Calculated properties

1. FePt2Ni (space group P4/mmm), +1% biaxial strain in the (001) plane, other dimensions held: LDA density of states within about 0.2 eV of the Fermi level 1.073 states/eV per atom, mean Fermi velocity 2.828 10⁵ m/s, spin polarisation near the Fermi level -55.36 %, largest spin moment on one atom 2.975 μB, energy relative to the unstrained cell 4.464 meV/atom, mean in-plane stress, positive in tension 5.621 GPa
2. CuAmCl6 (space group C2/m): r2SCAN+rVV10 energy above hull 74 meV/atom, cohesive energy 3.28 eV/atom, density 4.27 g/cm³, formation energy with spin-orbit coupling -1.491 eV/atom